DFT results

[r2SCAN+rVV10] SnBeTl2Te4 (I-42m): Te 5s PDOS per atom integrated over occupied states = 1.7, DOS-weighted average of E − E_VBM over occupied Te 5s states = -10.69 eV, Te 5p PDOS per atom integrated over occupied states = 4.3, DOS-weighted average of E − E_VBM over occupied Te 5p states = -2.12 eV
[r2SCAN+rVV10] K3SiSe3 (C2/m): K 3p PDOS per atom integrated over occupied states = 6.0, DOS-weighted average of E − E_VBM over occupied K 3p states = -13.39 eV, Si 3p PDOS per atom integrated over occupied states = 2.4, Se 4p PDOS per atom integrated over occupied states = 5.0, DOS-weighted average of E − E_VBM over occupied Se 4p states = -1.41 eV